DFT (r2SCAN) predicts that a dilute Cu solute in Zr2AlC MAX phase (P63/mmc) has a ΔV_rel(Cu) of -2.3 Å3.
DFT (r2SCAN) gives tetragonal La12In3Bi (#123) an EFG tensor eigenvalue V_zz for Bi of 0.50 ×10²¹ V/m², a η_Q(Bi) of 0.00, a Bi quadrupolar coupling magnitude of 5.10 MHz and a Bi NQR frequency ν_NQR (highest line) of 0.850 MHz.
hybrid DFT (HSE06) gives cubic LaRhTe (#216) a calculated lowest direct bandgap of 1.540 eV and a hole conductivity effective mass (directional harmonic mean) of 0.219 m_0.
DFT (r2SCAN) gives YPdSi3 (P2/m) an ε_2 at 3 eV excluding the intraband (Drude) term of 16 and an ε_2 at 5 eV excluding the intraband (Drude) term of 9.7.